Task: estimate the PET-MAD-S 1.6 (machine-learned potential) result for dhcp Au.
Answer: cell volume 71.38 Å³ and number of atoms in the cell 4

Q: What does rSCAN give for titanium niobium nitride (TiNbN2) (C2/m)?
A: The unit cell volume is 163.8 Å³ and the number of atoms in the cell is 16.

Task: estimate the EAM (force field) result for the Ni-Al compound Ni7Al (I4/mmm).
Answer: unit-cell volume (Z = 2) 175.2 Å³ and volume per atom 10.95 Å³

Q: What does DFT-PBE give for LiNiAsO4 (I-4)?
A: The volume of the unit cell (14 atoms) is 184.9 Å³.

Q: What does PET-OMAD-S (machine-learned potential) give for GaAlAsP (Cm)?
A: The unit-cell volume is 516.1 Å³ and the number of formula units Z is 6.

Q: What does DFT-r2SCAN give for EuSiF6 (R-3m)?
A: The unit-cell volume (hexagonal axes, Z = 3) is 281.3 Å³.

Task: estimate the DFT-r2SCAN result for Li3Cd2Zn2NbS8 (P-4).
Answer: cell volume (Z = 1) 353.3 Å³

Task: estimate the MACE-MPA-0 (machine-learned potential) result for Sc2GaAlO6 (R3).
Answer: cell volume V (hexagonal axes) 319.1 Å³ and number of atoms in the cell 30

Task: estimate the DFT-r2SCAN result for Zn2Cd4Se3Te3 (Cm).
Answer: volume of the unit cell (24 atoms) 713.7 Å³ and volume per atom 29.74 Å³

Task: estimate the SevenNet-0 (machine-learned potential) result for the Ta-Ti-W compound TaTiW2 (P2/m).
Answer: cell volume 66.52 Å³, number of formula units Z 1 and volume per atom 16.63 Å³

Q: What does PBE+D3(BJ) give for WReS2Te2 (Pm)?
A: The volume of the unit cell (Z = 2) is 250.4 Å³.

Task: estimate the HISS result for the Cu-Au-Bi compound CuAuBi3 (P21/m).
Answer: conventional cell volume 255.4 Å³ and number of formula units Z 2

Task: estimate the DFT-PBEsol result for TiPdGe (P-62m).
Answer: volume of the conventional unit cell 137.1 Å³ and number of formula units Z 3

Task: estimate the DFT-PBEsol result for Ga3PAsSb (P3m1).
Answer: unit cell volume (6 atoms) 142.1 Å³

Task: estimate the DFT-PBEsol result for hafnium niobium titanium carbide (Hf2Nb3TiC6) (C2/m).
Answer: cell volume V (24 atoms) 269.3 Å³

Task: estimate the SCAN result for Al4NPAs2 (P-4m2).
Answer: unit-cell volume (Z = 1) 146.3 Å³

Q: What does r2SCAN+rVV10 give for wurtzite ZnTe (P63mc)?
A: The unit-cell volume is 112.5 Å³ and the number of formula units Z is 2.

Task: estimate the DFT-r2SCAN result for the Pt-Ir-Al compound PtIrAl2 (I-4m2).
Answer: volume of the conventional unit cell 113.5 Å³ and number of atoms in the cell 8

Task: estimate the DFT-r2SCAN result for barium indium niobium nitride (BaInNb2N5) (Pna21).
Answer: conventional cell volume 633.6 Å³ and number of atoms in the cell 36

Task: estimate the r2SCAN+rVV10 result for tungsten molybdenum chromium nitride (W2MoCrN4) (P-6m2).
Answer: cell volume V (Z = 1) 76.05 Å³

Q: What does DFT-HSE06 give for the Hf-Ti-Cu-Ga compound Hf2TiCu3Ga3 (Amm2)?
A: The unit-cell volume (18 atoms) is 280.2 Å³.

Q: What does PET-OMAD-S (machine-learned potential) give for GaAl3N4 (Cm)?
A: The volume of the unit cell (16 atoms) is 171.2 Å³.

Q: What does DFT-r2SCAN give for B2 ScAg (Pm-3m)?
A: The conventional cell volume is 39.84 Å³, the number of formula units Z is 1 and the volume per atom is 19.92 Å³.

Task: estimate the MACE-MPA-0 (machine-learned potential) result for Mn5Al (Cmmm).
Answer: unit-cell volume 136.8 Å³ and number of formula units Z 2